We ran r2SCAN on Ta3Mo5 (R3m) and found that its a-axis length is 4.526 Å and its length of lattice vector c is 22.17 Å.
When Ba and Te on each other's sites in BaPTe3 (P21/c) (charge: 0) is calculated with r2SCAN+rVV10 (remark: ends as another defect, in which an exchanged atom lies far from the site that it was given), the antisite pair formation energy (nearby sites) is 2.75 eV.